DFT results

formula & space group & method & volume per atom [Å³ per atom] \\
\hline
Ba$_{2}$CaCu$_{2}$MoO$_{8}$ & P4/mmm & r²SCAN & 13.1 \\